Calculated properties

1. hexagonal CaNi4B [P6/mmm, #191]: DFT (r2SCAN) conventional cell volume 146.4 Å³, number of atoms in the cell 12
2. PdVSe2 [C2/m]: DFT (r2SCAN) conventional cell volume (8 atoms) 144.9 Å³, volume per atom 18.11 Å³